First-principles data

With r²SCAN, we obtain for ScTiNi4Al2 (space group P4/mmm, #123) a heat of formation of -0.64 eV atom⁻¹.
With r²SCAN, we obtain for Lu3Ga5 (space group Pnma) a heat of formation of -0.66 eV atom⁻¹.
With GGA-PBEsol, we obtain for Fr5BrClI3 (space group Cm, #8) a heat of formation of -1.70 eV atom⁻¹.
Calculations on Li3Tb2HoSe6 (space group C2/m) with r²SCAN yield a heat of formation of -1.96 eV atom⁻¹.
Calculations on BaCu2SnGe (space group P4/nmm, #129) with r²SCAN yield a heat of formation of -0.33 eV atom⁻¹.
Calculations on SbGaAlAs3 (space group C2221, #20) with r²SCAN yield a heat of formation of -0.13 eV atom⁻¹.
With r²SCAN, we obtain for spinel CaY2S4 a heat of formation of -2.39 eV atom⁻¹.
Calculations on ilmenite LiNbO3 with LAK yield a heat of formation of -2.74 eV atom⁻¹. As measured, LiNbO3 (hexagonal, R3c) has a formation enthalpy of -2.8299 eV/atom (298 K).
With LAK, we obtain for HfSi4C5 (space group R3m, #160) (remark: doubtful: it includes the strain energy of another functional's geometry) a heat of formation of -0.18 eV atom⁻¹.
With SevenNet-0 (machine-learned potential), we obtain for NaBaTi2O6 (space group P4/mmm, #123) a heat of formation of -2.69 eV atom⁻¹.
Calculations on NbMoSi2C4 (space group P3m1) (P3m1 order with 30% unlike pairs) with WC (remark: doubtful: it includes the strain energy of another functional's geometry) yield a heat of formation of 0.16 eV atom⁻¹.
With r2SCAN+rVV10, we obtain for Y5IrTe4 (space group I4/mmm, #139) a heat of formation of -1.41 eV atom⁻¹.